First-principles data

| Crystal | Symmetry | System | Functional | Result |
|---|---|---|---|---|
| monoclinic CdS2O7 | P21/c, no. 14 | temperature: 300 K | DFT (r2SCAN) | third- to second-order force ratio F3/F2 in percent at classical thermal displacements 13 |
| Y3AlVS7 | P63 | at 300 K | DFT (r2SCAN) | third- to second-order force ratio F3/F2 in percent at classical thermal displacements 17; four-phonon percentage of the total scattering rate of heat-carrying phonons 4; wave-like tunneling share of κL in percent 11 |
| K2LaCl5 | Pnma | at 300 K | r2SCAN+rVV10 | third- to second-order force ratio F3/F2 in percent at classical thermal displacements 24; four-phonon percentage of the total scattering rate of heat-carrying phonons 11; wave-like tunneling share of κL in percent 33 |
| BiMn(BO3)2 | P-1 | at 600 K | r2SCAN+U | third- to second-order force ratio F3/F2 in percent at classical thermal displacements 19; four-phonon percentage of the total scattering rate of heat-carrying phonons 14; wave-like tunneling share of κL in percent 29 |
| Sr3MnAs3 | Pnma | at 600 K | r2SCAN+rVV10 | third- to second-order force ratio F3/F2 in percent at classical thermal displacements 29; four-phonon percentage of the total scattering rate of heat-carrying phonons 14; wave-like tunneling share of κL in percent 26 |
| Mn2CrSe3S | Cm | at 600 K | DFT (r2SCAN) | third- to second-order force ratio F3/F2 in percent at classical thermal displacements 29; four-phonon percentage of the total scattering rate of heat-carrying phonons 11; wave-like tunneling share of κL in percent 23 |
| triclinic YPSe3S | P-1, no. 2 | temperature: 300 K | r2SCAN+rVV10 | third- to second-order force ratio F3/F2 in percent at classical thermal displacements 18; four-phonon percentage of the total scattering rate of heat-carrying phonons 10; wave-like tunneling share of κL in percent 13 |
| NiAs-type IrSn | P63/mmc, no. 194 | temperature: 300 K | DFT (r2SCAN) | third- to second-order force ratio F3/F2 in percent at classical thermal displacements 21; four-phonon percentage of the total scattering rate of heat-carrying phonons 6; wave-like tunneling share of κL in percent 1 |